First-principles data

At the DFT (PBEsol) level, rhombohedral TaLi₇O₆ (R3) shows a calculated E_gap of 4.43 eV.